First-principles data

Formula, Space group, System, Functional, Result
θ-NTa, -, -, PET-OMat-S (machine-learned potential), frequency of the lowest Γ-point optical mode (negative values denote imaginary frequencies) 502.5 cm⁻¹
fluorite-type PtAl2, Fm-3m, -, PET-OMat-S (machine-learned potential), frequency of the lowest Γ-point optical mode (negative values denote imaginary frequencies) 216.2 cm⁻¹
CCaN₂, "R3̄m, No. 166", -, r2SCAN meta-GGA, frequency of the lowest Γ-point optical mode (negative values denote imaginary frequencies) 252.4 cm⁻¹
HfN₄Nb₂Zr, "P6̄m2, No. 187", -, PET-MAD-S 1.6 (machine-learned potential), frequency of the lowest Γ-point optical mode (negative values denote imaginary frequencies) 102.8 cm⁻¹
Fe₂O₆RuTi, "R3, No. 146", -, PET-OMat-S (machine-learned potential), frequency of the lowest Γ-point optical mode (negative values denote imaginary frequencies) 143.4 cm⁻¹
zincblende AsGa, -, "+2.4% uniaxial strain along [110], other dimensions held", PET-OMAD-S (machine-learned potential), frequency of the lowest Γ-point optical mode (negative values denote imaginary frequencies) 244.1 cm⁻¹
BGaP₂, "P3m1, No. 156", -, r2SCAN meta-GGA, frequency of the lowest Γ-point optical mode (negative values denote imaginary frequencies) 124.5 cm⁻¹
Bi₂CaMg₂, "P3̄m1, No. 164", +1% biaxial strain in the (0001) plane, PET-OMAD-S (machine-learned potential), frequency of the lowest Γ-point optical mode (negative values denote imaginary frequencies) 56.58 cm⁻¹
CaS₂SeZn₂, "P3m1, No. 156", -, DFT (PBEsol), frequency of the lowest Γ-point optical mode (negative values denote imaginary frequencies) 28.12 cm⁻¹; direction-averaged optical dielectric constant 5.723; mean long-wavelength refractive index 2.392
AlRu, "P6̄m2, No. 187", on the lattice of RuCu, PET-MAD-S 1.6 (machine-learned potential), frequency of the lowest Γ-point optical mode (negative values denote imaginary frequencies) 189.7 cm⁻¹
ordered Ga₀.₅Al₀.₅N, "P3m1, No. 156", +3% biaxial strain in the (0001) plane, DFT (PBEsol), frequency of the lowest Γ-point optical mode (negative values denote imaginary frequencies) 188.0 cm⁻¹; isotropic average of the lattice thermal conductivity tensor at 300 K 121.0 W/(m K); lattice thermal conductivity perpendicular to the c axis at 300 K 134.8 W/(m K); lattice thermal conductivity parallel to c (300 K) 93.38 W/(m K); average lattice thermal conductivity of the isotopically pure crystal at 300 K 126.3 W/(m K)
GeIrRuSi, "P4mm, No. 99", -, MACE-MPA-0 (machine-learned potential), frequency of the lowest Γ-point optical mode (negative values denote imaginary frequencies) 30.98 cm⁻¹
L11 CuPt, "R3̄m, No. 166", "+3% biaxial strain in the (0001) plane, other dimensions held", DFT (PBEsol), frequency of the lowest Γ-point optical mode (negative values denote imaginary frequencies) 110.1 cm⁻¹; phonon-induced electrical resistivity parallel to the basal plane at 300 K 3.562 μΩ-cm; c-axis electron-phonon resistivity at 300 K 6.582 μΩ-cm; electron-phonon coupling constant λ 0.167; electron mean free path λ (300 K) 23.67 nm
In3GaPSb3, Pmm2, -, DFT (PBE), frequency of the lowest Γ-point optical mode (negative values denote imaginary frequencies) 34.62 cm⁻¹
AlCu₂Pt, "Fm3̄m, No. 225", -, DFT (PBEsol), frequency of the lowest Γ-point optical mode (negative values denote imaginary frequencies) 165.9 cm⁻¹
Cd₂S₃Zn, "I4̄m2, No. 119", -, DFT (PBEsol), frequency of the lowest Γ-point optical mode (negative values denote imaginary frequencies) 47.65 cm⁻¹; isotropic average of the lattice thermal conductivity tensor at 300 K 10.03 W/(m K); lattice thermal conductivity perpendicular to the c axis at 300 K 10.86 W/(m K); average lattice thermal conductivity of the isotopically pure crystal at 300 K 10.52 W/(m K)
HfTiN2, P-6m2, on the lattice of HfZrN2, r2SCAN meta-GGA, frequency of the lowest Γ-point optical mode (negative values denote imaginary frequencies) 139.8 cm⁻¹; phonon-induced electrical resistivity parallel to the basal plane at 300 K 81.44 μΩ-cm; c-axis electron-phonon resistivity at 300 K 32.68 μΩ-cm; electron-phonon coupling constant λ 0.652; electron mean free path λ (300 K) 3.578 nm
Ga2Al3As5, I-4m2, +0.8% biaxial strain in the (001) plane, DFT (PBE), frequency of the lowest Γ-point optical mode (negative values denote imaginary frequencies) 55.74 cm⁻¹
Ge₂Li₂MgPb, "R3m, No. 160", -, PET-OMat-S (machine-learned potential), frequency of the lowest Γ-point optical mode (negative values denote imaginary frequencies) 46.41 cm⁻¹
C₂HfSi, "R3m, No. 160", -, MACE-MPA-0 (machine-learned potential), frequency of the lowest Γ-point optical mode (negative values denote imaginary frequencies) 65.95 cm⁻¹
Al₂Hf, "P6/mmm, No. 191", -, PET-MAD-S 1.6 (machine-learned potential), frequency of the lowest Γ-point optical mode (negative values denote imaginary frequencies) 149.4 cm⁻¹
CNV₂, "P6̄m2, No. 187", -, DFT (PBEsol), frequency of the lowest Γ-point optical mode (negative values denote imaginary frequencies) 306.7 cm⁻¹; phonon-induced electrical resistivity parallel to the basal plane at 300 K 28.16 μΩ-cm; c-axis electron-phonon resistivity at 300 K 6.939 μΩ-cm; electron-phonon coupling constant λ 0.453; electron mean free path λ (300 K) 5.931 nm
Al₂CuRh, "P4/mmm, No. 123", -, DFT (PBEsol), frequency of the lowest Γ-point optical mode (negative values denote imaginary frequencies) 133.2 cm⁻¹; phonon-induced electrical resistivity parallel to the basal plane at 300 K 11.35 μΩ-cm; c-axis electron-phonon resistivity at 300 K 8.827 μΩ-cm; electron-phonon coupling constant λ 0.421; electron mean free path λ (300 K) 16.43 nm
Al₂C₂Pb, "P3̄m1, No. 164", -, SevenNet-l3i5 (machine-learned potential), frequency of the lowest Γ-point optical mode (negative values denote imaginary frequencies) -205.1 cm⁻¹